Simulation summary

- gallium(II) sulfide in No. 63: rev-vdW-DF2 unit cell volume (Z = 8) 348.9 Å³
- cristobalite-type boron phosphate in No. 82: MACE-MPA-0 (machine-learned potential) unit cell volume (Z = 2) 132.8 Å³